SnPb3SSe2Te (space group Pmm2) / PET-OMat-S (machine-learned potential) (remark: doubtful: the cell and its end members may not have kept one structure) / mixing energy relative to Pb<sub>4</sub>SSe<sub>2</sub>Te and Sn<sub>4</sub>SSe<sub>2</sub>Te in the Pmm2 structure: -0.390 meV atom⁻¹